{"compound": "CdSbO2F", "space_group": "P21/m, no. 11", "method": "MS-B86bl", "hole mass (harmonic mean over directions) [m_e]": 0.825}
{"compound": "Ruddlesden–Popper SnCs2I4", "method": "r²SCAN+rVV10", "band centre from the valence band top (filled shells, I 5p) [eV]": -2.62}
{"compound": "AlCuSrSe3", "space_group": "P21/m, no. 11", "method": "r²SCAN", "calculated band gap [eV]": 1.17}
{"compound": "Mg3Ag2Al4", "space_group": "C2/m", "method": "r²SCAN", "resistivity times mean free path along worst axis [×10⁻¹⁶ Ω m²]": 20.5}
{"compound": "SbNbO4", "space_group": "Cmc21", "method": "HSE", "energy of formation [eV per atom]": -2.17}
{"compound": "ZnFrH3", "space_group": "P21/c, no. 14", "method": "r²SCAN", "volume [Å³ per atom]": 21.1}
{"compound": "MnMgBi2O6", "space_group": "P21/c, no. 14", "method": "r²SCAN+U", "energy above hull [meV/atom]": 18, "density [g/cm³]": 8.44, "formation energy with spin-orbit coupling [eV/atom]": -1.763}
{"compound": "CdKCl3", "space_group": "Pnma, no. 62", "system": "conduction-band electrons", "method": "HSE06 + SOC", "Seebeck coefficient at 300 K (doping 1e+18 per cm³) [μV/K]": -382, "Seebeck coefficient at 300 K (doping 1e+19 per cm³) [μV/K]": -193, "Seebeck coefficient at 300 K (doping 1e+20 per cm³) [μV/K]": -60}
{"compound": "La4CoInSb", "space_group": "Cmcm", "method": "r²SCAN", "shear modulus [GPa]": 25.7, "Young's modulus [GPa]": 66.2, "Poisson ratio": 0.29, "density [g/cm³]": 6.38, "hydrostatic bulk modulus [GPa]": 51.8, "universal anisotropy index": 0.36}
{"compound": "CuSrSbOSe2", "space_group": "P21/m, no. 11", "system": "substitutional Mg impurity at the Cu site (Mg_Cu)", "method": "r²SCAN with HSE06 band edges", "transition level above valence band (+1/-1) [eV]": 1.49, "transition level below conduction band (+1/-1) [eV]": 0.37}
{"compound": "NaSbP2O8", "space_group": "C2/m, no. 12", "method": "HSE", "calculated least direct gap [eV]": 4.76, "calculated band gap with spin-orbit coupling [eV]": 4.55, "calculated least direct gap with spin-orbit coupling [eV]": 4.77}
{"compound": "Al2SrBa2P4", "space_group": "C2/m, no. 12", "method": "r²SCAN+rVV10", "electron density of states mass [m_e]": 0.49, "effective density of conduction states at 300 K [per cm³]": 8.7e+18, "distance to the next conduction band [eV]": 1.06, "hole mass [m_e]": 0.70, "hole density of states mass [m_e]": 1.2, "effective density of valence states at 300 K [per cm³]": 3.3e+19}
{"compound": "Ta3CrSr4O12", "space_group": "Im-3m, no. 229", "method": "r²SCAN+U", "permittivity at 633 nm (ε1)": 1.6, "permittivity at 633 nm (ε2)": 0.35}
{"compound": "δ-Al3Pd2(11-20) surface", "space_group": "P-3m1, no. 164", "method": "r²SCAN", "work function [eV]": 4.77}
{"compound": "NiLa2GeO6", "space_group": "P21/c, no. 14", "method": "r²SCAN+U", "Neel temperature [K]": 10, "mean field temperature [K]": 21, "Curie Weiss temperature [K]": -50, "magnon bandwidth [meV]": 9.4, "fastest magnon speed [km/s]": 5.6}
{"compound": "Al4Mo", "space_group": "Cm, no. 8", "system": "at 300 kelvin", "method": "r²SCAN", "median free path (heat carriers) [nm]": 20, "median speed (heat carriers) [km/s]": 3.7, "median lifetime (heat carriers) [ps]": 5.5}
{"compound": "wurtzite AlN", "space_group": "P63mc", "system": "Ca on Al's site next to Si on Al's site", "method": "HSE", "net spin moment (charge +1) [μB]": 1, "net spin moment (charge 0) [μB]": 0}
{"compound": "a-Zn19.6In16.2Hf6.8O57.4", "method": "r²SCAN+rVV10", "remark": "a learned potential made the glass", "density [g/cm³]": 6.960, "Young's modulus [GPa]": 112.206, "mean coordination of the cations": 5.085, "mean bond length [Å]": 2.080, "formation energy [eV/atom]": -2.085}
{"compound": "ordered GeSe0.75S0.25", "space_group": "P-1, no. 2", "system": "substitutional Ti impurity at the Ge site (Ti_Ge), 2i Wyckoff site with reduced coordinates (0.24, 0.62, 0.62)", "method": "r²SCAN+rVV10 with HSE06 band edges", "emission width at 300 K (electron capture at charge +1) [eV]": 0.26}
{"compound": "ZrCe2Li3Se6", "space_group": "C2/m, no. 12", "method": "r²SCAN", "net moment [μB per atom]": 0.00}
{"compound": "Sc2PdBaSe4", "space_group": "Cmcm, no. 63", "method": "r²SCAN", "quadrupole coupling size (Sc) [MHz]": 7.19, "highest NQR line (Sc) [MHz]": 1.48}
{"compound": "ordered In0.25Al0.75P0.5Sb0.25As0.25", "space_group": "Cm, no. 8", "system": "biaxially strained by -1% in the (100) plane", "method": "HSE", "lattice constant a [Å]": 13.59, "lattice constant b [Å]": 4.057, "lattice constant c [Å]": 7.046, "density [g/cm³]": 3.942, "mean distance to the nearest neighbour [Å]": 2.426, "shortest distance from As to its first shell of neighbours [Å]": 2.434}
{"compound": "GaRhRuMn", "space_group": "R3m, no. 160", "method": "GGA-PBEsol", "density [g/cm³]": 10.40, "mean distance to the nearest neighbour [Å]": 2.564, "lattice constant a [Å]": 4.203, "lattice constant c [Å]": 10.29, "mean distance from the Rh site to its 8 nearest neighbours [Å]": 2.574}
{"compound": "ZnMg8N6", "space_group": "P63/mcm, no. 193", "method": "HSE", "lattice thermal conductivity in its best direction at 300 K by the Boltzmann equation in HSE06 [W/(m K)]": 9.59}
{"compound": "chalcopyrite GaCuTe2", "system": "under uniaxial strain of -0.75% in the [001] direction", "method": "MACE-MPA-0 (machine-learned potential)", "remark": "without LO-TO splitting", "top optical phonon [cm⁻¹]": 192}
{"compound": "Al2Te5", "space_group": "C2/m, no. 12", "system": "Al vacancy (V_Al)", "method": "r²SCAN+rVV10 with HSE06 band edges", "remark": "further charges may be stable", "unpaired electrons (charge +1)": 0.00, "unpaired electrons (charge -2)": 1, "unpaired electrons (charge -3)": 0.00}
{"compound": "BaPtO3", "space_group": "P63mc", "system": "at 300 K", "method": "r²SCAN", "lattice thermal conductivity [W/(m K)]": 10, "isotopically pure lattice thermal conductivity [W/(m K)]": 10, "lattice thermal conductivity in 100 nm grains [W/(m K)]": 8.0, "lattice thermal diffusivity [mm²/s]": 4.8, "isochoric heat capacity [MJ/(m³ K)]": 2.10, "heat capacity weighted anharmonic linewidth percent of frequency": 1.5}
{"compound": "Ga4PbBaO8", "space_group": "Imm2, no. 44", "method": "HSE", "calculated least direct gap [eV]": 4.94, "calculated band gap with spin-orbit coupling [eV]": 4.58, "calculated least direct gap with spin-orbit coupling [eV]": 4.68}
{"compound": "Mg2V2O7", "space_group": "C2/m", "method": "r²SCAN", "shear modulus [GPa]": 45, "Young's modulus [GPa]": 119}
{"compound": "Sn2Sc", "space_group": "I41/amd, no. 141", "method": "PBEsol + SOC", "phonon energy below which half of the resistivity at 77 K lies [meV]": 10}
{"compound": "BeZn3Te4", "space_group": "I-42m, no. 121", "system": "Te interstitial (Te_i)", "method": "r²SCAN+rVV10 with HSE06 band edges", "remark": "further charges may be stable", "transition level above valence band (+1/0) [eV]": 0.36, "transition level below conduction band (+1/0) [eV]": 2.42, "transition level above valence band (0/-2) [eV]": 2.30, "transition level below conduction band (0/-2) [eV]": 0.48}
{"compound": "Y3Ir2PdIn2Sn", "space_group": "Amm2", "system": "(131) surface, ending in 0.5 Pd (out of PdIn) over 2 Ir and, on the other side, ending in Pd0.5In (out of PdIn) over Y", "method": "r²SCAN", "mean surface energy [J/m²]": 1.23, "mean tensile surface stress averaged over directions [N/m]": 1.1}